We ran r2SCAN+rVV10 on Ag2S in Cmcm and found that its mass density is 7.09 g/cm^3, its energy relative to the most stable decomposition products is -46 meV atom⁻¹ and its atomization energy per atom is 3.25 eV/atom. As measured, Ag2S (P21/c) has a density of 7.3 g/cm³ (293 to 298 K) and a cohesive energy of 3.03 eV per atom (heats of formation).
We ran DFT (r2SCAN) on V5Mn4Sn in P4/mmm, tetragonal and found that its mass density is 6.78 g/cm^3, its atomization energy per atom is 4.09 eV/atom and its density of states at the Fermi level is 0.571 per eV per atom.
When lithium orthothiostannate in Pnma, orthorhombic is calculated with DFT (r2SCAN), the mass density is 2.56 g/cm^3, the energy relative to the most stable decomposition products is -4 meV atom⁻¹ and the atomization energy per atom is 3.59 eV/atom. Measurements on Li4SnS4 (Pnma) find a density of 2.552 g/cm³ (orthorhombic, X-ray density).
When AcRhTe in P2_13, cubic is calculated with r2SCAN+rVV10, the mass density is 9.17 g/cm^3 and the atomization energy per atom is 5.21 eV/atom.
We ran DFT (r2SCAN) on NaLa2Zn5Br2 in R-3m, rhombohedral and found that its mass density is 5.73 g/cm^3, its energy relative to the most stable decomposition products is 41 meV atom⁻¹, its atomization energy per atom is 2.78 eV/atom and its density of states at the Fermi level is 0.19 per eV per atom.
When Ag4TeSe3S4 in P1, triclinic is calculated with DFT-PBEsol, the mass density is 5.62 g/cm^3.
When silver trifluoride in R-3c, rhombohedral is calculated with DFT (r2SCAN), the mass density is 4.15 g/cm^3 and the energy relative to the most stable decomposition products is -37 meV atom⁻¹.
We ran r2SCAN+U on Cs5K2Fe2F11 in Cm, monoclinic and found that its mass density is 4.35 g/cm^3 and its energy relative to the most stable decomposition products is 35 meV atom⁻¹.
When LaC3OI in P-3m1, trigonal is calculated with r2SCAN+rVV10, the mass density is 4.70 g/cm^3, the energy relative to the most stable decomposition products is 83 meV atom⁻¹, the atomization energy per atom is 6.74 eV/atom and the density of states at the Fermi level is 0.00 per eV per atom.
We ran DFT-PBEsol on Ag2AlGaTe4 in I-4, tetragonal and found that its mass density is 5.718 g/cm^3, its average distance from each atom to its closest neighbor is 2.662 angstrom, its a-axis length is 6.277 angstrom, its length of lattice vector c is 12.13 angstrom, its average nearest-neighbor distance around Ga (CN = 4) is 2.638 angstrom and its average nearest-neighbor distance around Al (CN = 4) is 2.635 angstrom.
When trirutile Cr2MoO6 is calculated with DFT (r2SCAN), the mass density is 5.33 g/cm^3 and the atomization energy per atom is 5.57 eV/atom.
When Er3NiGa3Si2 in P-62m, hexagonal is calculated with DFT (r2SCAN), the mass density is 8.44 g/cm^3, the energy relative to the most stable decomposition products is 69 meV atom⁻¹ and the density of states at the Fermi level is 0.40 per eV per atom.
When YAuTe in F-43m, cubic is calculated with r2SCAN+rVV10, the mass density is 7.82 g/cm^3 and the atomization energy per atom is 4.51 eV/atom.
When Sb6O13 in C2, monoclinic is calculated with DFT (r2SCAN), the mass density is 5.59 g/cm^3, the energy relative to the most stable decomposition products is 37 meV atom⁻¹ and the atomization energy per atom is 4.18 eV/atom.
We ran r2SCAN+rVV10 on K9I8 in P-3m1, trigonal and found that its mass density is 2.94 g/cm^3, its energy relative to the most stable decomposition products is 13 meV atom⁻¹, its atomization energy per atom is 2.75 eV/atom and its density of states at the Fermi level is 0.06 per eV per atom.
When BaMgBiI in P-3m1, trigonal is calculated with r2SCAN+rVV10, the mass density is 5.18 g/cm^3 and the atomization energy per atom is 3.24 eV/atom.